DFT results

According to B3LYP, K2FeSe2O6 (R-3m) has a conventional cell volume (hexagonal axes) of 521.9 Å³, a number of formula units Z of 3 and a volume per atom of 15.82 Å³.

According to GGA-PBEsol, Cr3WTi2C6 (C2/m) has a conventional cell volume of 218.1 Å³, a number of formula units Z of 2 and a volume per atom of 9.089 Å³.

At the MACE-MPA-0 (a learned potential that was trained on PBE), at its own relaxed structure and not DFT's level, L12 Pd$_{3}$Fe (No. 221) shows a conventional cell volume (Z = 1) of 59.20 Å³.

According to r²SCAN, ZnP$_{2}$I (No. 14) has a conventional cell volume of 414.6 Å³, a number of formula units Z of 4 and a volume per atom of 25.91 Å³.

According to r²SCAN, copper divanadate (No. 43) has a conventional cell volume (88 atoms) of 1123 Å³.

At the r²SCAN level, Ir$_{2}$EuSi$_{2}$ (No. 139) shows a conventional cell volume of 170.9 Å³, a number of formula units Z of 2 and a volume per atom of 17.09 Å³.

At the HSE level, MoCs$_{2}$Cl$_{4}$Br$_{2}$ (No. 139) shows a conventional cell volume (18 atoms) of 622.9 Å³.

At the GGA-PBEsol level, Al$_{3}$N$_{2}$Sb (No. 71) shows a conventional cell volume (12 atoms) of 172.2 Å³.

According to GGA-PBEsol, C3H9Br2ISe (C2/c) has a conventional cell volume (Z = 8) of 2024 Å³.

At the r²SCAN level, Ni$_{5}$CuSc$_{5}$Mg (No. 8) shows a conventional cell volume (24 atoms) of 372.8 Å³ and a volume per atom of 15.54 Å³.

At the r²SCANh level, InBi$_{7}$Ca$_{12}$Ge$_{12}$O$_{48}$ (No. 148) shows a conventional cell volume (hexagonal axes, 240 atoms) of 3223 Å³.

According to OFR2, RuSnPb (Ima2) has a conventional cell volume of 244.0 Å³, a number of formula units Z of 4 and a volume per atom of 20.33 Å³.